First-principles data

When Ca3Cu2Sn4 (space group C2/m) is calculated with r2SCAN meta-GGA, the unit cell volume (18 atoms) is 439.9 Å³. When NbSeS (space group Pm) is calculated with rev-vdW-DF2, the unit-cell volume (12 atoms) is 243.5 Å³. When Ir8Pt (space group I4/mmm) is calculated with r2SCAN meta-GGA, the volume of the conventional unit cell (18 atoms) is 257.8 Å³. We ran DFT (PBEsol) on CoNi7SiGe7 (space group Cm) and found that its cell volume (32 atoms) is 412.7 Å³. We ran HSE06 hybrid DFT on HfIr2Pt (space group Cmmm) and found that its unit-cell volume is 123.0 Å³, its number of atoms in the cell is 8 and its volume per atom is 15.37 Å³. We ran DFT (PBE) on GeS (space group R3m) and found that its cell volume V (hexagonal axes) is 124.9 Å³ and its number of formula units Z is 3. When Sn5GeC4 (space group Cm) is calculated with DFT (PBEsol), the cell volume V is 351.2 Å³ and the number of atoms in the cell is 20. When Ta4W3 (space group P6/mmm) is calculated with DFT (PBEsol), the unit cell volume (7 atoms) is 121.6 Å³. When MgHf3Ti2Ni6 (space group Immm) is calculated with MACE-MPA-0 (machine-learned potential), the unit-cell volume is 363.7 Å³, the number of atoms in the cell is 24 and the volume per atom is 15.16 Å³. We ran r²SCAN+rVV10 on Bi2GaTiVO9 (space group Cm) and found that its conventional cell volume (Z = 4) is 684.9 Å³. When Pt2CuAl (space group P4/mmm) is calculated with optB88-vdW, the cell volume V (Z = 1) is 56.96 Å³. When Ba4SSe3 (space group R-3m) is calculated with DFT (PBEsol), the cell volume V (hexagonal axes) is 821.7 Å³ and the number of atoms in the cell is 24. When Cs3NaTe (space group Pm-3m) is calculated with HSE06 hybrid DFT, the cell volume V (Z = 1) is 409.7 Å³ and the volume per atom is 81.94 Å³. We ran DFT (PBEsol) on NaCa3Bi3 (space group R3c) and found that its volume of the unit cell (hexagonal axes) is 1300 Å³, its number of atoms in the cell is 42 and its volume per atom is 30.95 Å³. We ran r²SCAN+rVV10 on Ba2Cu2ThTe5 (space group C2/m) and found that its unit cell volume is 631.0 Å³ and its number of atoms in the cell is 20. When YFe2Ge2 (space group I4/mmm) is calculated with DFT (PBEsol), the cell volume (10 atoms) is 154.8 Å³. We ran r2SCAN meta-GGA on MgHg2ZnTe2S2 (space group Fmm2) and found that its unit cell volume is 896.4 Å³ and its number of atoms in the cell is 32. When Cs2NpBr2Cl4 (space group I4/mmm) is calculated with r²SCAN+U, the unit cell volume is 644.9 Å³ and the number of formula units Z is 2. We ran r2SCAN meta-GGA on TaNb3N4O4 (space group P1) and found that its cell volume is 128.4 Å³ and its number of atoms in the cell is 12. When Mg6GeTe8 (space group P-42m) is calculated with r²SCAN+rVV10, the unit-cell volume is 505.3 Å³, the number of formula units Z is 1 and the volume per atom is 33.69 Å³. We ran HSE06 hybrid DFT on Sn5S2Se2Te (space group R3m) and found that its volume of the unit cell (hexagonal axes) is 826.8 Å³, its number of formula units Z is 3 and its volume per atom is 27.56 Å³. We ran DFT (PBEsol) on BaScBO3F2 (space group P-62c) and found that its unit cell volume (16 atoms) is 203.7 Å³. We ran r2SCAN meta-GGA on ZnInPSe (space group R3m) and found that its unit cell volume (hexagonal axes) is 291.7 Å³ and its number of atoms in the cell is 12. When Heusler TiAlRu2 is calculated with DFT (PBEsol), the cell volume V (16 atoms) is 218.6 Å³.